ordered Sc$_{0.75}$Al$_{0.25}$N (space group P3m1) by r2SCAN meta-GGA -> magnetic moment 0.00 μB per atom
Hf5TiRh4 (space group P4/mmm) by r2SCAN meta-GGA -> shear modulus 54.0 GPa, Young's modulus 146 GPa, Poisson ratio 0.35, density 12.7 g/cm³, hydrostatic bulk modulus 166 GPa, universal anisotropy index 0.29
Na$_9$Sn$_4$ (space group P6$_3$/mmc) by r2SCAN meta-GGA (remark: metallic, and in good metals electrons carry most of the heat) -> bulk over shear modulus 1.77, longitudinal sound speed 3.32 km/s, transverse sound speed 1.89 km/s, mean sound speed 2.10 km/s, Debye temperature 206 K, minimum lattice thermal conductivity 0.43 W/(m K)
C$_{28}$H$_{18}$N$_6$ (space group P-1) by ωB97X -> calculated band gap 4.69 eV
glassy aluminum hafnium magnesium silicon oxynitride (Hf/(Al+Hf+Mg+Si) = 0.26, Mg/(Al+Hf+Mg+Si) = 0.21, Si/(Al+Hf+Mg+Si) = 0.05, N/(N+O) = 0.43) by r2SCAN with HSE06's shift (remark: a learned potential made the glass) -> calculated Tauc gap 3.916 eV, refractive index at 633 nm 2.001
Au(110) [Fm-3m]/BaGeF$_6$(11-20) [R-3m] Schottky contact by r2SCAN+rVV10 with HSE06 band edges (remark: this method failed a lab check: a barrier's change between two metals on one substrate) -> electron barrier 2.67 eV, hole barrier 5.89 eV
La2NiScSe5 (space group Cmc21) by HSE06 hybrid DFT -> sizes of the largest moments within atomic spheres (Ni) 0.91 μB
rhombohedral NaSc2PaO6 (space group R3) by r2SCAN shifted to the HSE06 gap -> refractive index at 589 nm (across c) 2.02, refractive index at 589 nm (along c) 1.98
monoclinic La2ScVS6 (space group P2_1/c) by r2SCAN meta-GGA -> bulk over shear modulus 2.35, longitudinal sound speed 5.45 km/s, transverse sound speed 2.84 km/s, mean sound speed 3.18 km/s, Debye temperature 338 K, minimum lattice thermal conductivity 0.79 W/(m K)
U$_2$N$_2$Se (space group P-3m1) by r2SCAN meta-GGA -> density 10.81 g/cm³, energy above competing phases -134 meV/atom, cohesive energy 6.42 eV/atom, states at Fermi level 0.78 per eV per atom
As2OS2 (space group P-1) by r2SCAN+rVV10 shifted to the HSE06 gap -> calculated onset above band gap 0.35 eV, onset of direct absorption at 10 per μm 3.34 eV, direct absorption at 589 nm 0.00 per μm, efficiency of an ideal solar cell 0.5 μm thick by direct absorption 12.6 %
Magnéli phase V$_6$O$_{11}$, (103)-oriented surface, top layer 2 O, then 2 O and 2 O by r2SCAN meta-GGA -> outer atoms move out from slab middle (O) -0.02 Å
KIn$_2$TiCl$_6$ (space group P-1) by HSE06 hybrid DFT -> calculated band gap 2.36 eV
ZnGa$_2$Te$_2$S$_2$ (space group P1), electrons as charge carriers by r2SCAN+SOC -> Seebeck coefficient at 600 K (doping 1e+18 per cm³) -536 μV/K, Seebeck coefficient at 600 K (doping 1e+19 per cm³) -343 μV/K, Seebeck coefficient at 600 K (doping 1e+20 per cm³) -182 μV/K, Seebeck coefficient at 600 K (doping 1e+21 per cm³) -77 μV/K
H4PbNCl3 (space group R3) by DFT-LDA -> calculated smallest direct gap 2.693 eV
beta-La$_2$WO$_6$ (space group P2$_1$2$_1$2$_1$), electrons as charge carriers by r2SCAN+SOC (remark: The electrons are so heavy that they may hop rather than move in bands, which the calculation assumes) -> Seebeck coefficient at 900 K (doping 1e+18 per cm³) -788 μV/K, Seebeck coefficient at 900 K (doping 1e+19 per cm³) -590 μV/K, Seebeck coefficient at 900 K (doping 1e+20 per cm³) -391 μV/K, Seebeck coefficient at 900 K (doping 1e+21 per cm³) -192 μV/K
SnSb$_3$ (space group R-3m) by DFT (PBEsol) -> density of states within about 0.2 eV of the Fermi level 0.380 states/eV per atom
GaAl$_{14}$Ge (space group Amm2) by r2SCAN meta-GGA -> states at the Fermi level 0.37 per eV per atom
HfTeSe (space group P3m1) by r2SCAN+rVV10 -> interband onset 0.93 eV, plasmonic quality −ε1/ε2 at 633 nm 0.16, sunlight absorbed by an opaque piece 58 %, daylight through a 10 nm film 43 %, width of hyperbolic range 0.00 eV, mean interband ε2 from 800 to 2500 nm 4.7
SrAlSnH (space group P3m1) by r2SCAN meta-GGA -> elastic constant (C11) 118 GPa, elastic constant (C12) 31.4 GPa, elastic constant (C13) 17.9 GPa, elastic constant (C33) 58.8 GPa, elastic constant (C44) 31.5 GPa, elastic constant (C14) -11.3 GPa
Si$_2$H$_2$Cl$_4$ (space group P2$_1$/c), +0.5% strain applied along the [001] axis by DFT-LDA (remark: doubtful) -> hole mass (harmonic mean over directions) 6.236 m_e
black phosphorus, electrons as charge carriers by r2SCAN+SOC (remark: The undoped crystal's own electrons and holes change the coefficient by 10 μV/K or more up to 10¹⁹ per cm³ at 300 K, up to 10¹⁹ at 600 K and up to 10²⁰ at 900 K, and the second set's often at heavier doping and lower temperature too. Those values hang on the gap, and on giving electrons and holes the same relaxation time. r2SCAN can close a real gap. HSE06 gives these bands a gap of 0.41 eV) -> Seebeck coefficient at 900 K (doping 1e+18 per cm³) -40 μV/K, Seebeck coefficient at 900 K (doping 1e+19 per cm³) -75 μV/K, Seebeck coefficient at 900 K (doping 1e+20 per cm³) -189 μV/K, Seebeck coefficient at 900 K (doping 1e+21 per cm³) -110 μV/K
Pt$_2$RhO$_6$ (space group C2/m) by r2SCAN+rVV10 shifted to the HSE06 gap -> refractive index at 589 nm (along b) 1.50, refractive index at 589 nm (at 37° from a) 2.17, refractive index at 589 nm (at 35° from c) 2.20
WC-type molybdenum monocarbide by GAM -> density of states within about 0.4 eV of the Fermi level 0.238 states/eV per atom
TbPd2Sn (space group Fm-3m) by r2SCAN meta-GGA -> electron phonon coupling lambda 2.08, three lowest branches share of lambda 86 %, superconducting temperature without 4f moments 6.3 K, superconducting temperature anisotropic without 4f moments 6.4 K, superconducting temperature by McMillan's formula without 4f moments 5.4 K, superconducting temperature by Allen and Dynes formula without 4f moments 6.5 K
Cd$_3$BeSe$_4$ (space group P-43m) by a model fitted to full electron-phonon transport (PBEsol, on bands fitted to HSE06's) -> peak power factor with electrons 5.4 μW/(cm K²)
La2Cu2Al (space group P4/mbm) by r2SCAN meta-GGA -> quadrupole coupling size (Cu) 35.4 MHz, highest NQR line (Cu) 17.8 MHz, field gradient Vzz (Al) 1.25 ×10²¹ V/m², field gradient's asymmetry (Al) 0.00, quadrupole coupling size (Al) 4.44 MHz, highest NQR line (Al) 1.33 MHz
YCuIn (space group P31m) by r2SCAN+rVV10 -> density of states within about 0.4 eV of the Fermi level 0.425 states/eV per atom
TaRu contact to GaN(0001) by r2SCAN with HSE06 band edges (remark: this method failed its lab check) -> electron barrier 0.81 eV, hole barrier 2.34 eV
ordered PbHf$_{0.5}$Ti$_{0.5}$O$_3$ (space group Imm2), pressure: 4 GPa by SevenNet-l3i5+D3(BJ) (machine-learned potential) -> lowest optical phonon at the zone centre (negative if imaginary) 32.28 cm⁻¹
TaWB2 (space group Pmmn), (111) surface by r2SCAN meta-GGA (remark: on (111), next to Ta) -> barrier to splitting gaseous N2 in r2SCAN 0.03 eV
LaMg2AuGe (space group I4mm) by r2SCAN meta-GGA (remark: metallic, and in good metals electrons carry most of the heat) -> bulk over shear modulus 1.70, longitudinal sound speed 4.34 km/s, transverse sound speed 2.49 km/s, mean sound speed 2.77 km/s, Debye temperature 291 K, minimum lattice thermal conductivity 0.65 W/(m K)